## Hf6NiGa2 (space group P-62m), temperature: 300
PET-MAD, anharmonic (SCPH), at 300 K, on a structure that the potential relaxed and DFT didn't results
volume at 300 K from SCPH with a machine-learned potential: 19.29 A^3/atom
MLP-based SCPH phonon entropy S<sub>ph</sub> at 300 K: 355.5 J/(mol K)

## AgBrCl (space group Cm)
r2SCAN+rVV10 results
E above hull: 31 meV atom⁻¹
cohesive energy (E<sub>coh</sub>): 2.42 eV per atom
density of states at the Fermi energy: 0.23 per eV per atom
Sommerfeld constant without mass enhancement: 1.59 mJ/(mol K²)
D<sub>calc</sub>: 4.84 g/cm³

## TbCo3Ga2 (space group P6/mmm, #191)
r2SCAN meta-GGA results
E above hull: 72 meV atom⁻¹
density of states at the Fermi energy: 0.57 per eV per atom
Sommerfeld constant without mass enhancement: 8.04 mJ/(mol K²)
D<sub>calc</sub>: 8.90 g/cm³
total magnetic moment without the 4f contribution: 0.00 μB per formula unit

## LuCoIr<sub>2</sub>B<sub>2</sub> (space group Cmmm)
r2SCAN meta-GGA results
E above hull: 0.0 meV atom⁻¹
cohesive energy (E<sub>coh</sub>): 6.62 eV per atom
density of states at the Fermi energy: 0.27 per eV per atom
Sommerfeld constant without mass enhancement: 3.78 mJ/(mol K²)
D<sub>calc</sub>: 14.55 g/cm³
ΔE<sub>f</sub> with SOC: -0.663 eV per atom

## thiospinel Ni2CoS4 (space group Fd-3m)
r2SCAN meta-GGA results
entropy of lattice vibrations at 50 K: 7.7 J/(mol K)
entropy of lattice vibrations at 100 K: 37.8 J/(mol K)
entropy of lattice vibrations at 200 K: 110.6 J/(mol K)
entropy of lattice vibrations at 298 K: 168.0 J/(mol K)
entropy of lattice vibrations at 600 K: 282.1 J/(mol K)
entropy of lattice vibrations at 1000 K: 369.6 J/(mol K)

## RhPt<sub>9</sub>In<sub>2</sub> (space group P4/mmm)
r2SCAN meta-GGA results
E above hull: 16 meV atom⁻¹
cohesive energy (E<sub>coh</sub>): 5.40 eV per atom
density of states at the Fermi energy: 0.89 per eV per atom
Sommerfeld constant without mass enhancement: 25.1 mJ/(mol K²)
D<sub>calc</sub>: 18.3 g/cm³
ΔE<sub>f</sub> with SOC: -0.260 eV per atom

## Sr<sub>6</sub>Zn<sub>5</sub> (space group Immm)
r2SCAN meta-GGA results
E above hull: 52 meV atom⁻¹
cohesive energy (E<sub>coh</sub>): 1.78 eV per atom
density of states at the Fermi energy: 0.65 per eV per atom
Sommerfeld constant without mass enhancement: 16.8 mJ/(mol K²)
D<sub>calc</sub>: 4.02 g/cm³

## (010) CoCu<sub>2</sub>Al surface (space group C2/m), 4.0 Å film
PBEsol+DMFT results
electronic specific-heat coefficient γ: 42.00 mJ/(mol K²)

## InAl<sub>2</sub>PAs<sub>2</sub> (space group P3m1)
r2SCAN meta-GGA results
entropy S at T = 298.15 K: 170.64 J/(mol K)

## AgNiAuO<sub>4</sub> (space group Imma)
r2SCAN+U results
entropy of lattice vibrations at 50 K: 17.5 J/(mol K)
entropy of lattice vibrations at 100 K: 49.0 J/(mol K)
entropy of lattice vibrations at 200 K: 111.3 J/(mol K)
entropy of lattice vibrations at 298 K: 163.1 J/(mol K)
entropy of lattice vibrations at 600 K: 271.6 J/(mol K)
entropy of lattice vibrations at 1000 K: 357.7 J/(mol K)

## ScNb<sub>2</sub>C<sub>3</sub> (space group Pnma)
r2SCAN meta-GGA results
E above hull: 0.0 meV atom⁻¹
cohesive energy (E<sub>coh</sub>): 7.36 eV per atom
density of states at the Fermi energy: 0.24 per eV per atom
Sommerfeld constant without mass enhancement: 3.36 mJ/(mol K²)
D<sub>calc</sub>: 6.42 g/cm³

## Ti2CoGa3 (space group P63/mmc)
r2SCAN meta-GGA results
E above hull: 52 meV atom⁻¹
cohesive energy (E<sub>coh</sub>): 4.22 eV per atom
density of states at the Fermi energy: 0.39 per eV per atom
Sommerfeld constant without mass enhancement: 5.58 mJ/(mol K²)
D<sub>calc</sub>: 7.01 g/cm³

## Zr<sub>2</sub>InS (space group R3m)
r2SCAN meta-GGA results
E above hull: 114 meV atom⁻¹
cohesive energy (E<sub>coh</sub>): 5.22 eV per atom
density of states at the Fermi energy: 0.55 per eV per atom
Sommerfeld constant without mass enhancement: 5.20 mJ/(mol K²)
D<sub>calc</sub>: 6.57 g/cm³

## Ta<sub>2</sub>Cr<sub>4</sub>Zn<sub>3</sub>N<sub>3</sub> (space group C2/c)
r2SCAN meta-GGA results
E above hull: 163 meV atom⁻¹
cohesive energy (E<sub>coh</sub>): 4.53 eV per atom
density of states at the Fermi energy: 0.37 per eV per atom
Sommerfeld constant without mass enhancement: 10.6 mJ/(mol K²)
D<sub>calc</sub>: 9.65 g/cm³
ΔE<sub>f</sub> with SOC: -0.474 eV per atom

## TaRuS<sub>4</sub> (space group Pmn2<sub>1</sub>)
r2SCAN+rVV10 results
E above hull: 85 meV atom⁻¹
cohesive energy (E<sub>coh</sub>): 5.45 eV per atom
density of states at the Fermi energy: 0.18 per eV per atom
Sommerfeld constant without mass enhancement: 2.52 mJ/(mol K²)
D<sub>calc</sub>: 6.00 g/cm³
ΔE<sub>f</sub> with SOC: -0.887 eV per atom

## CaZrNi<sub>2</sub> (space group P4/mmm)
r2SCAN meta-GGA results
E above hull: 102 meV atom⁻¹
cohesive energy (E<sub>coh</sub>): 4.50 eV per atom
density of states at the Fermi energy: 0.63 per eV per atom
Sommerfeld constant without mass enhancement: 5.96 mJ/(mol K²)
D<sub>calc</sub>: 5.64 g/cm³

## WMoPt<sub>2</sub> (space group Cmmm)
PBEsol+DMFT results
electronic specific-heat coefficient γ: 8.452 mJ/(mol K²)

## Fe2As2SbP (space group C2/m)
PBEsol+DMFT results
electronic specific-heat coefficient γ: 7.776 mJ/(mol K²)

## Zn2SnSb3 (space group Cc)
r2SCAN+rVV10 results
E above hull: 44 meV atom⁻¹
cohesive energy (E<sub>coh</sub>): 2.57 eV per atom
density of states at the Fermi energy: 0.39 per eV per atom
Sommerfeld constant without mass enhancement: 5.46 mJ/(mol K²)
D<sub>calc</sub>: 5.75 g/cm³
ΔE<sub>f</sub> with SOC: -0.032 eV per atom

## W<sub>3</sub>Ta<sub>2</sub>MoAl<sub>2</sub> (space group Pm)
PBEsol+DMFT results
electronic specific-heat coefficient γ: 8.760 mJ/(mol K²)

## FeIr3 (space group I4/mmm)
PBEsol+DMFT results
electronic specific-heat coefficient γ: 26.440 mJ/(mol K²)

## RaF<sub>2</sub> (space group Fm-3m)
r2SCAN meta-GGA results
C<sub>V</sub> at 50 K: 22.8 J/(mol K)
C<sub>V</sub> at 100 K: 47.7 J/(mol K)
C<sub>V</sub> at 200 K: 65.7 J/(mol K)
C<sub>V</sub> at 298 K: 70.5 J/(mol K)
C<sub>V</sub> at 600 K: 73.8 J/(mol K)
C<sub>V</sub> at 1000 K: 74.4 J/(mol K)

## Ga<sub>2</sub>Al<sub>2</sub>N<sub>3</sub>Sb (space group Cmm2)
DFT (PBEsol) results
wavenumber of the lowest-lying optical phonon at the Brillouin zone centre (negative if imaginary): 93.91 cm-1
average linear thermal expansion coefficient at 300 K: 7.423 ppm/K
Grüneisen γ(300 K): 1.147
heat capacity at 300 K under constant pressure: 166.08 J/(mol K)
entropy S at T = 298.15 K: 185.52 J/(mol K)

## Sr<sub>3</sub>Ni<sub>3</sub>Ga<sub>8</sub> (space group Immm)
r2SCAN meta-GGA results
E above hull: 120 meV atom⁻¹
cohesive energy (E<sub>coh</sub>): 3.42 eV per atom
density of states at the Fermi energy: 0.28 per eV per atom
Sommerfeld constant without mass enhancement: 9.2 mJ/(mol K²)
D<sub>calc</sub>: 6.12 g/cm³